{"formula": "Ba2Cu3O4Br2", "sg": "I4/mmm", "xc": "r²SCAN+rVV10", "ρ [g/cm3]": 5.15, "formation energy ΔE_cp relative to the most competing phases [meV/atom]": 3, "energy of cohesion [eV per atom]": 4.52}
{"formula": "TiNb2Ga", "sg": "P42/mmc", "xc": "DFT-PBE", "ρ [g/cm3]": 7.38, "formation energy ΔE_cp relative to the most competing phases [meV/atom]": 55, "energy of cohesion [eV per atom]": 5.70, "total density of states (TDOS) at E_F [per eV per atom]": 1.28}
{"formula": "MnFeSe2", "sg": "P-3m1", "xc": "DFT (r2SCAN)", "ρ [g/cm3]": 6.00, "energy of cohesion [eV per atom]": 3.81}
{"formula": "MgBeP2", "sg": "C2", "xc": "LAK", "ρ [g/cm3]": 2.53, "formation energy ΔE_cp relative to the most competing phases [meV/atom]": 355, "total density of states (TDOS) at E_F [per eV per atom]": 0.11}
{"formula": "BaGa2SiTe6", "sg": "I222", "xc": "r²SCAN+rVV10", "ρ [g/cm3]": 5.07, "formation energy ΔE_cp relative to the most competing phases [meV/atom]": 36, "energy of cohesion [eV per atom]": 3.45}
{"formula": "ScB6S4", "sg": "R-3", "xc": "DFT (r2SCAN)", "ρ [g/cm3]": 2.82, "energy of cohesion [eV per atom]": 5.47}
{"formula": "LiBiPoBr2", "sg": "R3m", "xc": "optB86b-vdW", "ρ [g/cm3]": 6.08, "formation energy ΔE_cp relative to the most competing phases [meV/atom]": 36}
{"formula": "NbV2Al", "sg": "Fm-3m", "xc": "DFT-PBEsol", "ρ [g/cm3]": 6.22}